Computed values

N12 run on Cs4K2SbP (P-6m2, No. 187) finished: volume of the unit cell = 371.5 Å³, number of atoms in the cell = 8
DFT-PBE run on SrHgBi (P63/mmc, No. 194) finished: unit-cell volume (6 atoms) = 199.4 Å³
DFT-PBEsol run on Cs3RbLi2In2Cl12 (R3m, No. 160) finished: cell volume (hexagonal axes) = 1625 Å³, number of formula units Z = 3, volume per atom = 27.08 Å³
DFT-PBE run on LaAlS3 (Pnma, No. 62) finished: conventional cell volume (Z = 4) = 402.8 Å³
SCAN+rVV10 run on Mg3HgSe3Te (Pm, No. 6) finished: cell volume = 224.4 Å³, number of formula units Z = 1
DFT-PBEsol run on K2FCl (P4/mmm, No. 123) finished: unit-cell volume (4 atoms) = 102.4 Å³
rVV10 run on KH3Se2O6 (Pbcn, No. 60) finished: unit cell volume (Z = 4) = 626.4 Å³
DFT-r2SCAN run on Sc3TaN4 (P63/mmc) finished: cell volume V (Z = 2) = 175.8 Å³
DFT-r2SCAN run on Ni2PtSi6 (Immm, No. 71) finished: unit cell volume = 252.7 Å³, number of formula units Z = 2
SevenNet-l3i5 (machine-learned potential) run on ZnPbNP (P3m1, No. 156) finished: cell volume = 78.01 Å³, number of formula units Z = 1, volume per atom = 19.50 Å³
DFT-r2SCAN run on MgGa (I41/a, No. 88) finished: unit cell volume (Z = 16) = 607.0 Å³, volume per atom = 18.97 Å³
DFT-r2SCAN run on RbSrCl3 (P4/mbm, No. 127) finished: cell volume = 340.6 Å³, number of formula units Z = 2, volume per atom = 34.06 Å³
r2SCAN+rVV10 run on AgRe3Se5 (P-1, No. 2) finished: volume of the unit cell (Z = 2) = 384.5 Å³, volume per atom = 21.36 Å³
MS0 run on Ti2Cd (I4/mmm) finished: volume of the conventional unit cell = 108.5 Å³, number of formula units Z = 2
DFT-r2SCAN run on BiAuO2 (C2/m, No. 12) finished: unit-cell volume = 290.2 Å³, number of atoms in the cell = 16, volume per atom = 18.14 Å³
DFT-r2SCAN run on SmAlO3 (R-3c, No. 167) finished: unit cell volume (hexagonal axes) = 311.4 Å³, number of formula units Z = 6
DFT-HSE06 run on Cu2GeS3 (Cmc21, No. 36) finished: unit cell volume (Z = 4) = 448.1 Å³
MACE-MPA-0 (machine-learned potential) run on tetragonal SrTiO3 finished: conventional cell volume = 245.0 Å³, number of formula units Z = 4, volume per atom = 12.25 Å³
rSCAN run on Ta2AuAl (I4/mmm, No. 139) finished: unit cell volume = 134.2 Å³, number of formula units Z = 2
MACE-MPA-0 (machine-learned potential) run on Nb4Co5NiAl2 (Amm2, No. 38) finished: volume of the unit cell (24 atoms) = 318.0 Å³
DFT-PBEsol run on Nb4V3Mo2 (P-3m1, No. 164) finished: cell volume = 139.6 Å³, number of atoms in the cell = 9
DFT-PBEsol run on SrAl6 (P4/mmm) finished: volume of the unit cell (7 atoms) = 151.1 Å³
r2SCAN+SOC run on LaYSn2 (P4/mmm, No. 123) finished: unit cell volume = 115.1 Å³, number of atoms in the cell = 4
r2SCAN+rVV10 run on Cd4TeSeS2 (I-42m, No. 121) finished: unit-cell volume = 449.0 Å³, number of formula units Z = 2
MACE-MPA-0 (machine-learned potential) run on Zr2SnGeO8 (I-42m) finished: unit cell volume = 270.5 Å³, number of formula units Z = 2
DFT (LDA) run on Pd3Zn (I4/mmm, No. 139) finished: cell volume = 110.6 Å³, number of formula units Z = 2, volume per atom = 13.83 Å³
DFT-r2SCAN run on SnSiO4 (P63, No. 173) finished: cell volume V = 230.9 Å³, number of formula units Z = 2, volume per atom = 19.24 Å³
DFT-HSE06 run on Ti3MoC4 (I4/mmm, No. 139) finished: unit-cell volume = 158.7 Å³, number of formula units Z = 2, volume per atom = 9.919 Å³
DFT-HSE06 run on Hf2PdN (Cmcm, No. 63) finished: cell volume (16 atoms) = 239.5 Å³, volume per atom = 14.97 Å³
DFT-PBE run on TiZrO4 (Cmmm, No. 65) finished: unit cell volume (12 atoms) = 142.3 Å³
DFT-PBEsol run on SnPb3SSe2Te (Fmmm, No. 69) finished: unit cell volume = 1820 Å³, number of atoms in the cell = 64
SCAN+rVV10 run on GaBiO4 (Cmmm, No. 65) finished: cell volume = 140.8 Å³, number of atoms in the cell = 12